Calculated properties

| Compound | Space group | Method | Lattice thermal conductivity along the a axis at 300 K from the Boltzmann transport equation with r2SCAN [W/(m K)] | b-axis lattice thermal conductivity at 300 K from the Boltzmann transport equation with r2SCAN [W/(m K)] | r2SCAN BTE lattice thermal conductivity along c at 300 K [W/(m K)] | Phonon mean free path at 50% cumulative lattice thermal conductivity at 300 K (BTE, r2SCAN) [nm] | Isotopically pure average lattice thermal conductivity at 300 K (r2SCAN, BTE) [W/(m K)] | Four-phonon scattering fraction for heat-carrying modes at 300 K from the Boltzmann transport equation with r2SCAN [%] |
|---|---|---|---|---|---|---|---|---|
| orthorhombic ZnBa₂As₂ | Ibam | DFT (r2SCAN) | 1.39 | 1.15 | 1.76 | 21.6 | 1.44 | 6.0 |